Simulation summary

Within MACE-MPA-0+D3(BJ) (machine-learned potential), Mg2 S1 Se1 (P-4m2) is found to have a unit cell volume of 97.38 Å³ and a number of formula units Z of 1.

CdZn4Se5 (R3m) was studied in PET-OMAD-S (machine-learned potential), where its unit cell volume (hexagonal axes, 30 atoms) equals 704.0 Å³.

Co1 Cu2 O6 Te1 (I2<sub>1</sub>2<sub>1</sub>2<sub>1</sub>) was studied in r2SCAN+U, where its unit cell volume (Z = 8) equals 879.2 Å³ and its volume per atom equals 10.99 Å³.

Within PBE+U, KMn4Fe3O12 (Im-3) is found to have a unit cell volume of 418.0 Å³ and a number of formula units Z of 2.

Within DFT (PBEsol), Pb2 Sb2 Te5 (Cm) is found to have a unit cell volume (18 atoms) of 605.0 Å³.

Within r2SCAN+U+rVV10, Cr1 F7 V1 (C222<sub>1</sub>) is found to have a unit cell volume of 410.8 Å³ and a number of atoms in the cell of 36.

Ni4ZnSb (C2/m) was studied in r2SCAN+rVV10, where its unit cell volume (12 atoms) equals 146.8 Å³.

Within DFT (PBEsol), Co3 V1 Zr2 (P6<sub>3</sub>/mmc) is found to have a unit cell volume of 165.6 Å³ and a number of atoms in the cell of 12.

Within DFT (r2SCAN), Mo1 Ru1 V2 (Fm-3m) is found to have a unit cell volume (16 atoms) of 220.0 Å³.

Within SevenNet-l3i5 (machine-learned potential), LaNbO<sub>4</sub> (lanthanum niobate) (P-4m2) is found to have a unit cell volume of 77.40 Å³ and a number of formula units Z of 1.

ScZrNi2 (Amm2) was studied in DFT (r2SCAN), where its unit cell volume (8 atoms) equals 131.1 Å³ and its volume per atom equals 16.39 Å³.

Within DFT (PBE), CrAsO4 (P21/c) is found to have a unit cell volume (12 atoms) of 118.3 Å³ and a volume per atom of 9.860 Å³.

Within DFT (PBEsol), Br4 Cl2 Rb2 Sn1 (I4/mmm) is found to have a unit cell volume (18 atoms) of 573.9 Å³.

Mn<sub>2</sub>SiO<sub>4</sub> (manganese(II) orthosilicate) (Pmn2<sub>1</sub>) was studied in DFT (r2SCAN), where its unit cell volume equals 191.4 Å³ and its number of formula units Z equals 2.

Ba1 Ga1 Pt1 (P4/nmm) was studied in DFT (PBEsol), where its unit cell volume (6 atoms) equals 146.3 Å³ and its volume per atom equals 24.38 Å³.

Ag1 Ca1 Ti5 (P6/mmm) was studied in DFT (r2SCAN), where its unit cell volume (14 atoms) equals 276.9 Å³.

Be1 Hg3 S2 Se2 (Cmm2) was studied in PET-MAD-S 1.6 (machine-learned potential), where its unit cell volume equals 387.6 Å³ and its number of formula units Z equals 2.

1T-vanadium diselenide was studied in rVV10, where its unit cell volume (Z = 1) equals 62.40 Å³ and its volume per atom equals 20.80 Å³.

Within PET-OMAD-S (machine-learned potential), TiNbMo4Ru2 (R-3m) is found to have a unit cell volume (hexagonal axes) of 360.5 Å³ and a number of atoms in the cell of 24.

Within DFT (PBEsol), In1 N5 Sc3 Y1 (I4mm) is found to have a unit cell volume of 243.5 Å³ and a number of atoms in the cell of 20.

Within PET-OMAD-S (machine-learned potential), Rh3 Zn1 (P4/mmm) is found to have a unit cell volume (Z = 1) of 53.51 Å³ and a volume per atom of 13.38 Å³.

Hf1 Li1 O4 Ti1 (Imma) was studied in DFT (r2SCAN), where its unit cell volume equals 332.1 Å³, its number of formula units Z equals 4 and its volume per atom equals 11.86 Å³.

Within DFT (PBEsol), Mg2 Se1 Te1 (P-4m2) is found to have a unit cell volume (4 atoms) of 118.4 Å³ and a volume per atom of 29.59 Å³.

Ge7Sn (P3m1) was studied in DFT (PBEsol), where its unit cell volume equals 194.5 Å³ and its number of formula units Z equals 1.

SI<sub>2</sub> (sulfur diiodide) (P4<sub>2</sub>nm) was studied in r2SCANh, where its unit cell volume (Z = 2) equals 240.0 Å³ and its volume per atom equals 40.00 Å³.

Al2 Ga1 Sb3 (I-4m2) was studied in DFT (PBE), where its unit cell volume equals 364.8 Å³ and its number of formula units Z equals 2.

Within DFT (PBEsol), LiAl2 (Fm-3m) is found to have a unit cell volume (12 atoms) of 210.6 Å³.

Within r2SCAN+U, Cr1 Lu2 Mn1 O7 (Imma) is found to have a unit cell volume of 474.8 Å³, a number of atoms in the cell of 44 and a volume per atom of 10.79 Å³.

LiMo2S4F (P3m1) was studied in r2SCAN+rVV10, where its unit cell volume (Z = 1) equals 130.5 Å³.

Mn6 Sc2 W1 (I4<sub>1</sub>/amd) was studied in DFT (r2SCAN), where its unit cell volume equals 553.7 Å³ and its number of formula units Z equals 4.

Co6 Ga1 Hf1 Zn5 (P-6m2) was studied in DFT (PBE), where its unit cell volume equals 174.2 Å³ and its number of formula units Z equals 1.

Within DFT (PBEsol), Co2FeSi (Fm-3m) is found to have a unit cell volume of 172.4 Å³ and a number of atoms in the cell of 16.